DFT results

Compound	Symmetry	Case	Method	Result
MgZn$_{10}$Ga$_{2}$	Fmmm	-	r2SCAN	average net Bader charge per Mg atom 1.60 e; average net Bader charge per Zn atom -0.11 e; average net Bader charge per Ga atom -0.25 e
Zr$_{2}$Cr$_{2}$CN$_{3}$	Imm2	ferromagnetic (001) sheets with alternating magnetization	TM	calculated E$_{gap}$ 0.00 eV
Cu$_{2}$BeSiTe$_{4}$	I-42m	tellurium-site fluorine, at the chemical potential limit most favorable to the defect	r2SCAN+rVV10 with HSE06 band edges	E$_{form}$ (E$_{F}$ at midgap) 2.52 eV
CsNiVBr$_{6}$	C2	-	r2SCAN+U+rVV10	N$_{v}$ at 300 K 7.2e+20 cm^-3; ΔE to next VB (same spin) 0.04 eV; energy distance to the opposite-spin VBM 0.22 eV
NaGeO(AsO$_{4}$)	C2/c	temp. 300 K	r2SCAN	lattice thermal conductivity along the a axis within a single 100 nm grain 4.1 W/m·K; phonon thermal conductivity in the b direction inside one 100 nm grain 3.7 W/m·K; lattice thermal conductivity κ$_{L}$ of an individual 100 nm crystallite along the c axis 4.8 W/m·K
NbMo2Se4Te2	P-6m2	-	r2SCAN+D3(BJ)	a-axis length 3.381 Å; c 20.93 Å; crystallographic density D$_{x}$ 6.859 g/cm³; average nearest-neighbor distance 2.623 Å; shortest Te nearest-neighbour distance 2.780 Å; distance from Te to its farthest first-shell neighbor 2.780 Å
BiAuIn$_{4}$Se$_{8}$	R3m	-	r2SCAN with spin–orbit coupling	spin splitting of the valence band 51 meV; energy separation of the spin-split conduction bands 5 meV
BaMg$_{3}$Ag$_{2}$	P6/mmm	-	r2SCAN	unscreened Drude plasma energy 4.05 eV; minimum unscreened plasma energy over polarizations 3.17 eV; lowest bulk plasmon energy 8.51 eV; negative of the ratio of the real to the imaginary part of the permittivity at 633 nm 1.2; total solar absorptance of an opaque surface 25 %; daylight transmission at 10 nm thickness 35 %